DFT results

With r²SCAN+rVV10, we obtain for monoclinic AmNa₂Se₃ (space group C2/m, no. 12) a net moment of 5.00 μB/formula unit.
Calculations on orthorhombic Ca₂MnO₃ (space group Immm, no. 71) with DFT (r2SCAN) (remark: other calculations of this phase find no net moment) yield a net magnetic moment of 3.46 μB per formula unit.
Calculations on monoclinic AsLiO₆Y₂ (space group P2₁/c, no. 14) with DFT (r2SCAN) yield a total spin moment of 0.00 μB/formula unit.
Calculations on tetragonal FeS (space group I4̄m2, no. 119) with DFT (PBE) yield a net magnetic moment of 0.00 μB/formula unit.